First-principles data

| Formula | Symmetry | Case | Method | Remark | Result |
|---|---|---|---|---|---|
| BiSb$_9$ | Cm | - | r2SCAN+rVV10 | - | intraband plasma frequency 1.72 eV; RMS Fermi velocity 7.10 ×10⁵ m/s; interconnect figure of merit ρλ 126 ×10⁻¹⁶ Ω m²; minimum unscreened plasma frequency 1.63 eV; Drude plasma energy (maximum over directions) 1.80 eV; ρλ along the most favorable axis 121 ×10⁻¹⁶ Ω m² |
| In0.0625Ga0.9375As0.8125P0.1875/Ge on GaAs(110) | - | - | HSE06 + SOC | - | valence band offset E$_v$(first layer) − E$_v$(second layer) -0.638 eV; calculated energy gap of the first layer 1.39 eV; calculated energy gap of the second layer 0.711 eV |
| AgCuZnSiSe$_4$ | I$\bar{4}$ | - | r2SCAN meta-GGA | - | lattice thermal conductivity κ$_a$ at 300 K from r2SCAN BTE calculations 1.64 W/m-K; b-axis κ$_l$ at T = 300 K obtained by solving the BTE with the r²SCAN functional 1.64 W/m-K; lattice thermal conductivity along [001] at 300 K obtained by solving the BTE with r2SCAN force constants 1.17 W/m-K; Λ$_{50}$ at 300 K (phonon BTE, r2SCAN) 42.6 nm; direction-averaged phonon thermal conductivity of the isotopically pure crystal at 300 K from the Boltzmann transport equation with r2SCAN 1.49 W/m-K; τ$_{4ph}$⁻¹/τ$_{tot}$⁻¹ for heat-carrying modes (r2SCAN-BTE, T = 300 K) 18.3 % |
| SrAl4Se7 | Pmn21 | - | r2SCAN+rVV10 | - | shear modulus G 11.5 GPa; Young's modulus (Y) 29.5 GPa; lateral contraction ratio ν 0.29; crystallographic density D$_x$ 3.95 g/cc; bulk modulus 23.1 GPa; universal anisotropic index 1.7 |
| BiSc$_5$Te$_4$ | Immm | - | HSE06 hybrid DFT | - | calculated band gap E$_g$ 0.00 eV |
| HfZrW$_4$ | F$\bar{4}$3m | - | r2SCAN meta-GGA | - | principal EFG component V$_{zz}$ at the Hf site 0.00 ×10²¹ V/m²; principal EFG component V$_{zz}$ at the Zr site 0.00 ×10²¹ V/m²; principal EFG component V$_{zz}$ at the W site -12.1 ×10²¹ V/m²; asymmetry parameter of the electric field gradient at W 0.00 |
| Ca$_2$ZnN$_2$(001) (I4/mmm)/Sb$_2$AsS$_2$(20$\bar{1}$) (C2/m) | - | - | r2SCAN+rVV10 | - | work of separation per unit area 0.722 J/m²; minimum interfacial distance 2.07 angstrom; interfacial dipole -1.89 eV |
| Ca$_2$Fe$_9$O$_{13}$ | C2/m | - | r2SCAN meta-GGA | - | calculated band gap E$_g$ 0.00 eV |
| Ti2AlN | R-3m | - | r2SCAN meta-GGA | - | ρλ figure of merit for basal-plane transport 14.98 10⁻¹⁶ Ω m²; c-axis resistivity scaling figure of merit (ρ$_{0λ}$) 14.84 10⁻¹⁶ Ω m² |
| SbSe6IF6 | P2/c | - | r2SCAN+rVV10 | - | conduction-band effective mass along c 0.44 m_0; electron effective mass along the b axis 4.2 m_0; electron effective mass perpendicular to the bc plane 11 m_0 |
| Z-phase NbCrN | - | - | HSE06 hybrid DFT | - | electronic DOS in a window of about ±0.2 eV centered on the Fermi energy 0.299 states/eV per atom |
| (001) PrMoO$_4$Br surface | P$\bar{1}$ | top layer O, then Br and Mo, from the bulk band edges | r2SCAN meta-GGA | 4f levels left out | surface ionization energy 7.62 eV |
| Mg$_2$SnSiN$_4$ | I$\bar{4}$2m | at 20 GPa | HSE06 hybrid DFT | - | calculated band gap E$_g$ 3.38 eV |
| Mg3Cr2O8 | C2221 | - | r2SCAN + SOC | - | Cr orbital moment for magnetization along the c axis -0.013 μ_B; orbital moment μ$_L$ of Cr for b-axis magnetisation -0.016 μ_B |
| CaCu5-type YFe5 | P6/mmm | double counting: fixed, kelvin: 600 | r2SCAN+DMFT at 600 K with a fixed double counting, paramagnetic | - | calculated paramagnetic-phase band gap from dynamical mean-field theory 0.0 eV |
| Hf$_2$OsH$_2$ | I4/mmm | - | r2SCAN meta-GGA | - | asymmetry parameter of the electric field gradient at Hf 0.00; principal EFG component V$_{zz}$ at the H site 0.14 ×10²¹ V/m²; asymmetry parameter of the electric field gradient at H 0.00 |